Calculated properties

1. Heusler AlVMn₂: HSE06+D3 unit-cell volume 228.2 Å³, number of atoms in the cell 16, volume per atom 14.26 Å³